Simulation summary

Within r2SCAN+U shifted to the HSE06 gap, VSb<sub>2</sub>F<sub>8</sub> (No. 15) is found to have a refractive index at 589 nm (at 55° from a) of 1.57, a refractive index at 589 nm (along b) of 1.57 and a refractive index at 589 nm (at 16° from c) of 1.60.